First-principles data

formula, space group, functional, result
monoclinic AgSiF₅, C2/c, HSE06, theoretical direct gap Eg^dir 5.36 eV; theoretical fundamental gap including spin–orbit effects 5.18 eV; theoretical minimum direct band gap with spin-orbit coupling 5.21 eV
tetragonal Li₆CuF₈, I4/mmm, r²SCAN, theoretical direct gap Eg^dir 1.02 eV
tetragonal ordered Mg₀.₄Cd₀.₂Zn₀.₄S, I-4m2, HSE06, theoretical direct gap Eg^dir 3.36 eV; theoretical fundamental gap including spin–orbit effects 3.33 eV; ρ_calc 3.40 g/cc; energy relative to competing phases 20 meV/atom
trigonal Cs₃MgZn₂F₉, P-3m1, r²SCAN, theoretical direct gap Eg^dir 5.70 eV
monoclinic MgTiO(BO₃), P2₁/c, r2SCAN+U, theoretical direct gap Eg^dir 1.97 eV
cubic Rb₂NpCl₆, Fm-3m, HSE06, theoretical direct gap Eg^dir 3.59 eV
Tl2O, P63/mmc, HSE06, theoretical direct gap Eg^dir 1.47 eV
triclinic SrMgCo(PO₄)₂, P-1, HSE06, theoretical direct gap Eg^dir 4.83 eV
LiMgInCl6, P-31c, HSE06, theoretical direct gap Eg^dir 5.02 eV; theoretical fundamental gap including spin–orbit effects 5.01 eV
GaGeTe, R-3m, r2SCAN+D4, theoretical direct gap Eg^dir 0.56 eV
rhombohedral Cs₂K₂ZnBi₂, R-3m, HSE06, theoretical direct gap Eg^dir 1.30 eV; theoretical fundamental gap including spin–orbit effects 0.82 eV; theoretical minimum direct band gap with spin-orbit coupling 0.84 eV
monoclinic Ca₂N₂I, C2/c, HSE06, theoretical direct gap Eg^dir 1.20 eV; theoretical fundamental gap including spin–orbit effects 1.03 eV